Simulation summary

MgV2N3 (R-3m)
functional: r²SCAN
unit cell volume (hexagonal axes): 158.9 Å³
number of formula units Z: 3

Be₄HgS₅ (beryllium mercury sulfide) (R3m)
functional: PET-MAD-S 1.6 (machine-learned potential)
unit cell volume (hexagonal axes): 490.2 Å³
number of atoms in the cell: 30

TiNiPd₂ intermetallic (P4/mmm)
functional: r2SCAN+rVV10
unit-cell volume: 54.15 Å³
number of formula units Z: 1
volume per atom: 13.54 Å³

Bi₂O₂S (bismuth oxysulfide) (I4/mmm)
functional: WC
conventional cell volume: 178.6 Å³
number of atoms in the cell: 10

Mo₆InSe₈ Chevrel phase
functional: r²SCAN
volume of the conventional unit cell (hexagonal axes): 977.0 Å³
number of formula units Z: 3

GeHf₅N₈ (I4̄)
functional: GGA-PBE
unit cell volume: 372.3 Å³
number of atoms in the cell: 28

Ag₂ZnSnS₄ (silver zinc tin sulfide) (I4̄)
functional: HSE
unit cell volume (16 atoms): 372.7 Å³

Mo2RhNi (P4/mmm)
functional: rMS-RPBEl
volume of the unit cell: 54.91 Å³
number of atoms in the cell: 4

Hf3ZrH8 (I4/mmm)
functional: GGA-PBEsol
unit cell volume: 205.4 Å³
number of formula units Z: 2

MgLi₄GeO₄ (C2/m)
functional: PET-OMat-S (machine-learned potential)
cell volume: 193.8 Å³
number of atoms in the cell: 20
volume per atom: 9.688 Å³

InB₄Sb₅ (Cm)
functional: LDA
volume of the unit cell: 405.7 Å³
number of atoms in the cell: 20
volume per atom: 20.29 Å³

BaAgGa₆ intermetallic (P4/mmm)
functional: r²SCAN
volume of the conventional unit cell (Z = 1): 168.3 Å³